We ran r2SCAN+rVV10 with HSE06 band edges on a vertical WSTe/PtSSe heterostructure of monolayers and found that its ΔE$_{c}$ (top layer relative to the bottom layer) is 0.837 eV.

We ran DFT (r2SCAN) on ZrNbCr (Imma) and found that its mean net atomic charge of Zr from Bader analysis is 1.16 e, its mean net atomic charge of Nb from Bader analysis is -0.58 e and its mean net atomic charge of Cr from Bader analysis is -0.58 e.

When PdGeS$_{3}$ (C2/m) is calculated with r2SCAN+rVV10, the vibrational Helmholtz energy A$_{vib}$ at 50 K is 43 meV atom⁻¹, the vibrational Helmholtz energy A$_{vib}$ at 100 K is 40 meV atom⁻¹, the vibrational Helmholtz energy A$_{vib}$ at 200 K is 25 meV atom⁻¹, the vibrational Helmholtz energy A$_{vib}$ at 298 K is 1 meV atom⁻¹, the vibrational Helmholtz energy A$_{vib}$ at 600 K is -115 meV atom⁻¹ and the vibrational Helmholtz energy A$_{vib}$ at 1000 K is -326 meV atom⁻¹.

When Sc$_{2}$Zn$_{3}$Ga$_{2}$ (C2/m) is calculated with DFT (r2SCAN), the absorption cross section per unit volume of a small sphere in water from 400 to 700 nm is 14 μm²/μm³ and the absorption cross section per unit volume of a small sphere in water from 700 to 1350 nm is 5.8 μm²/μm³.

When CaCrP$_{2}$O$_{7}$ (P2$_{1}$/c) is calculated with r2SCAN+U, the effective mass of electrons is 5.90 m0.

We ran DFT (r2SCAN) on Ti5Ta2Nb4 (C2/m) and found that its zz component of the Ta electric-field-gradient tensor in its principal axis system is 6.44 ×10²¹ V/m², its EFG asymmetry parameter η at the Ta site is 0.22, its Ta quadrupolar coupling constant C$_{Q}$ (absolute value) is 494 MHz and its highest zero-field quadrupole resonance frequency of the Ta nuclei is 105 MHz.

When Tl$_{3}$PmAc$_{2}$Se$_{6}$ (C2/m) is calculated with hybrid DFT (HSE06) (remark: 4f levels left out), the calculated band gap is 2.15 eV.

We ran DFT (r2SCAN) on theta-CuAl$_{2}$ (I4/mcm) and found that its Al quadrupolar coupling constant C$_{Q}$ (absolute value) is 2.98 MHz and its highest zero-field quadrupole resonance frequency of the Al nuclei is 0.887 MHz.